{"formula": "orthorhombic BaAg3Ga", "sg": "Fmm2", "xc": "r²SCAN", "elastic constant (C44) [GPa]": 18.9, "elastic constant (C55) [GPa]": 19.7, "elastic constant (C66) [GPa]": 37.5}
{"formula": "triclinic Co4Ni7Ir", "sg": "P-1", "xc": "r²SCAN", "elastic constant (C45) [GPa]": 3.4, "elastic constant (C46) [GPa]": 42.7, "elastic constant (C56) [GPa]": -1.3}